Simulation summary

Calculations on CuGa$_5$O$_8$ (F$\bar{4}$3m, cubic) (600 K) with r2SCAN meta-GGA yield a median mean free path of heat carriers of 5.5 nm, a κ-weighted median phonon speed of 3.0 km/s and a median heat-carrier lifetime of 1.8 ps.

With r²SCAN+rVV10, we obtain for In3AlSb4 (I-42m) (at 600 K) a median mean free path of heat carriers of 140 nm, a κ-weighted median phonon speed of 2.0 km/s and a median heat-carrier lifetime of 73 ps.

With r2SCAN meta-GGA, we obtain for gallium(II) oxide (Imm2, orthorhombic) (600 K) a median mean free path of heat carriers of 30 nm, a κ-weighted median phonon speed of 2.9 km/s and a median heat-carrier lifetime of 9.5 ps.

Calculations on Ba$_2$S$_3$Y (C2/m, monoclinic) (300 K) with r²SCAN+rVV10 yield a median mean free path of heat carriers of 68 nm, a κ-weighted median phonon speed of 2.3 km/s and a median heat-carrier lifetime of 27 ps.